Computed values

| formula | space group | case | theory | remark | result |
|---|---|---|---|---|---|
| C3H3InO6 | P63 | N on O's site, site 6c at 0.02 0.58 0.76 | r2SCAN+rVV10 with HSE06 band edges | - | zero phonon line (electron capture at charge 0) 3.44 eV; relaxation energy (electron capture at charge 0) 2.69 eV |
| tetragonal strontium hafnate | - | Hf_Sr defect | r2SCAN with HSE06 band edges | The perfect crystal gains by a distortion that a defect or a carrier set off in another calculation, so it is probably unstable at 0 K, and these numbers are for the undistorted form | zero phonon line (hole capture at charge +1) 4.83 eV; relaxation energy (hole capture at charge +1) 1.25 eV; mean phonon energy (hole capture at charge +1) 47 meV; emission peak if radiative (hole capture at charge +1) 3.58 eV; emission width at 300 K (hole capture at charge +1) 0.67 eV |
| Sr2GeO4 | P21/c | N on O's site, site 4e at 0.28 0.52 0.06 | HSE06 | - | zero phonon line (hole capture at charge -1) 3.03 eV; relaxation energy (hole capture at charge -1) 1.21 eV; mean phonon energy (hole capture at charge -1) 53 meV; lower bound on the Huang Rhys factor (hole capture at charge -1) 22.7; classical barrier to nonradiative capture (hole capture at charge -1) 0.68 eV; emission peak if radiative (hole capture at charge -1) 1.81 eV |
| hexagonal HfAg2F6 | P-62m, hexagonal | O_F defect, Wyckoff 3f, x = 0.23, y = 0, z = 0 | r2SCAN with HSE06 band edges | further charges may be stable | zero phonon line (electron capture at charge 0) 2.36 eV; relaxation energy (electron capture at charge 0) 1.22 eV; mean phonon energy (electron capture at charge 0) 44 meV; lower bound on the Huang Rhys factor (electron capture at charge 0) 27.7; emission peak if radiative (electron capture at charge 0) 1.14 eV |
| Ga4Sb3As | P-43m | interstitial As | r2SCAN+rVV10 with HSE06 band edges | - | zero phonon line (electron capture at charge 0) 0.26 eV; relaxation energy (electron capture at charge 0) 0.24 eV; mean phonon energy (electron capture at charge 0) 17 meV; lower bound on the Huang Rhys factor (electron capture at charge 0) 14.5; classical barrier to nonradiative capture (electron capture at charge 0) 0.00 eV |
| orthorhombic InAsS3 | Cmc21, orthorhombic | S_As defect | r2SCAN+rVV10 with HSE06 band edges | - | zero phonon line (electron capture at charge 0) 1.00 eV; relaxation energy (electron capture at charge 0) 0.35 eV; mean phonon energy (electron capture at charge 0) 27 meV; lower bound on the Huang Rhys factor (electron capture at charge 0) 12.6; classical barrier to nonradiative capture (electron capture at charge 0) 0.31 eV; emission peak if radiative (electron capture at charge 0) 0.65 eV |
| Y2Mo3O12 | Pba2 | Ce on Y's site, site 4c at 0.01 0.19 0 | r2SCAN with HSE06 band edges | - | zero phonon line (hole capture at charge 0) 2.70 eV; relaxation energy (hole capture at charge 0) 0.88 eV; mean phonon energy (hole capture at charge 0) 85 meV; lower bound on the Huang Rhys factor (hole capture at charge 0) 10.4; classical barrier to nonradiative capture (hole capture at charge 0) 0.94 eV; emission peak if radiative (hole capture at charge 0) 1.82 eV |
| orthorhombic Bi4Se3S3 | Pmc21, orthorhombic | S_Bi defect, on the 2b lattice site at 0.5, 0.21, 0.65 | r2SCAN+rVV10 with HSE06 band edges | further charges may be stable | zero phonon line (hole capture at charge -1) 0.93 eV; relaxation energy (hole capture at charge -1) 0.31 eV; mean phonon energy (hole capture at charge -1) 14 meV; lower bound on the Huang Rhys factor (hole capture at charge -1) 21.9; classical barrier to nonradiative capture (hole capture at charge -1) 0.31 eV; emission peak if radiative (hole capture at charge -1) 0.62 eV |
| triclinic Nb2Li8O9 | P-1, triclinic | Mg_Li defect, 2i site at (0.29, 0.63, 0.05) | r2SCAN with HSE06 band edges | further charges may be stable | zero phonon line (hole capture at charge 0) 4.12 eV; relaxation energy (hole capture at charge 0) 0.89 eV; mean phonon energy (hole capture at charge 0) 90 meV; lower bound on the Huang Rhys factor (hole capture at charge 0) 9.9; classical barrier to nonradiative capture (hole capture at charge 0) 2.94 eV; emission peak if radiative (hole capture at charge 0) 3.23 eV |
| triclinic Pr5Si2O17Se3F | P-1, triclinic | O_F defect | r2SCAN with HSE06 band edges | - | zero phonon line (electron capture at charge 0) 4.27 eV; relaxation energy (electron capture at charge 0) 1.37 eV; mean phonon energy (electron capture at charge 0) 43 meV; lower bound on the Huang Rhys factor (electron capture at charge 0) 31.6; emission peak if radiative (electron capture at charge 0) 2.90 eV |
| double perovskite MoZnSr2O6 | I4/m, tetragonal | Al_Zn defect | r2SCAN with HSE06 band edges | further charges may be stable | zero phonon line (hole capture at charge 0) 3.11 eV; relaxation energy (hole capture at charge 0) 0.75 eV; mean phonon energy (hole capture at charge 0) 75 meV; lower bound on the Huang Rhys factor (hole capture at charge 0) 10.0; classical barrier to nonradiative capture (hole capture at charge 0) 1.88 eV; emission peak if radiative (hole capture at charge 0) 2.37 eV |
| orthorhombic CsBF4 (caesium tetrafluoroborate) | Pnma, orthorhombic | Sr_Cs defect | r2SCAN with HSE06 band edges | further charges may be stable | zero phonon line (hole capture at charge 0) 8.56 eV; relaxation energy (hole capture at charge 0) 1.43 eV; mean phonon energy (hole capture at charge 0) 45 meV; classical barrier to nonradiative capture (hole capture at charge 0) 8.89 eV; emission peak if radiative (hole capture at charge 0) 7.13 eV; emission width at 300 K (hole capture at charge 0) 0.71 eV |
| KBaYSi2O7 | P21/c | Pr on Y's site | r2SCAN with HSE06 band edges | - | zero phonon line (electron capture at charge +1) 5.59 eV; relaxation energy (electron capture at charge +1) 1.38 eV; mean phonon energy (electron capture at charge +1) 66 meV; lower bound on the Huang Rhys factor (electron capture at charge +1) 20.8; classical barrier to nonradiative capture (electron capture at charge +1) 3.21 eV; emission peak if radiative (electron capture at charge +1) 4.21 eV |
| TaI2Cl2 | Immm | S on Cl's site | r2SCAN+rVV10 with HSE06 band edges | - | zero phonon line (hole capture at charge -1) 1.16 eV; relaxation energy (hole capture at charge -1) 0.39 eV; mean phonon energy (hole capture at charge -1) 19 meV; lower bound on the Huang Rhys factor (hole capture at charge -1) 21.1; classical barrier to nonradiative capture (hole capture at charge -1) 0.38 eV; emission peak if radiative (hole capture at charge -1) 0.77 eV |
| Sm₃Au₃Bi₄ | I4̄3d, #220 | antisite Sm on the Au sublattice | r2SCAN+rVV10 with HSE06 band edges | - | zero phonon line (electron capture at charge +2) 0.46 eV; relaxation energy (electron capture at charge +2) 0.11 eV; mean phonon energy (electron capture at charge +2) 10 meV; lower bound on the Huang Rhys factor (electron capture at charge +2) 10.2; classical barrier to nonradiative capture (electron capture at charge +2) 0.31 eV; emission peak if radiative (electron capture at charge +2) 0.36 eV |
| orthorhombic Ge2SeS | Pmc21, orthorhombic | Vac_Se defect | r2SCAN+rVV10 with HSE06 band edges | - | zero phonon line (electron capture at charge +1) 1.17 eV; relaxation energy (electron capture at charge +1) 0.44 eV; mean phonon energy (electron capture at charge +1) 11 meV; lower bound on the Huang Rhys factor (electron capture at charge +1) 41.4; classical barrier to nonradiative capture (electron capture at charge +1) 0.30 eV; emission peak if radiative (electron capture at charge +1) 0.73 eV |